Calculated properties

Crystal, Space group, Theory, Result
BrCl (bromine monochloride), "P3121, trigonal", the Bethe-Salpeter equation (on r2SCAN's bands), BSE binding energy of the lowest singlet exciton 0.873 eV; energy of the first bright exciton relative to the lowest singlet exciton 0.000 meV; total oscillator strength of the lowest bright exciton 1.86 per nm³; lowest bright exciton oscillator strength for optimally polarised light 5.6 per nm³; singlet–triplet energy gap ΔEST 440.8 meV
KLuZnS3, Cmcm, the Bethe-Salpeter equation (on r2SCAN's bands), BSE binding energy of the lowest singlet exciton 0.459 eV; energy of the first bright exciton relative to the lowest singlet exciton 0.000 meV; splitting between the lowest singlet and the first non-dark singlet 0.000 meV; total oscillator strength of the lowest bright exciton 0.59 per nm³; lowest bright exciton oscillator strength for optimally polarised light 1.8 per nm³; singlet–triplet energy gap ΔEST 75.7 meV